In5Ga3Te4Se4 [Cm, monoclinic], neutral Ga on the In site (GaIn) (site 1 of 5), 48-atom simulation cell by rVV10 → computed ε(lowest unoccupied) − ε(highest occupied) 0.140 eV